Computed values

At the DFT-r2SCAN level, Ba2Mn5Ge4 (C2/m) shows a formation energy from the elements of -0.41 eV/atom.

At the HSE06+SOC level, electrons in InAlTeO6 (P-31c) shows a Seebeck coefficient S at room temperature and doping concentration 1e+18 cm⁻³ of -342 uV/K, a Seebeck coefficient S at room temperature and doping concentration 1e+19 cm⁻³ of -159 uV/K and a Seebeck coefficient S at room temperature and doping concentration 1e+20 cm⁻³ of -43 uV/K.

At the a fit to the RPA's screening (on r2SCAN's bands) level, bismuth titanate (I-43d) shows an inverse range of the dielectric screening of 1.26 Å⁻¹.

At the DFT-r2SCAN level, W2O3(PO4)2 (Pnma) shows a calculated minimum direct band gap of 3.02 eV and a calculated energy gap including spin-orbit interaction of 2.89 eV.

According to DFT-HSE06, a chlorine atom occupying an oxygen site (Cl_O) in melt-quenched amorphous Sr20Ti20O60 (remark: this method failed its lab check; a learned potential made the glass; the carrier often lies away from the defect) has a SD of the (0/-1) level above EV over sites of 0.23 eV and a SD of the (+1/-1) level above EV over sites of 0.08 eV.

According to DFT-r2SCAN, NiRh5In6 (P2/m) has a single-crystal elastic constant C46 of 6.2 GPa.

At the DFT-HSE06 level, HfCoZn (Cmcm) (+1.5% [100] uniaxial strain) shows a density of electronic states g(E) within roughly 0.2 eV on either side of the Fermi level of 0.361 states/eV per atom, a strain energy of 1.744 meV/atom and a longitudinal stress in uniaxial tension (+) or compression (−) of 2.284 GPa.

According to DFT-r2SCAN, Sc2Mg2CuAu2Zn (P-4m2) has a shear modulus of 39.3 GPa, an elastic modulus of 103 GPa, a Poisson ratio of 0.32, a ρ_calc of 7.82 g/cc, a bulk modulus B of 93.6 GPa and a universal anisotropy index A^U of 1.5.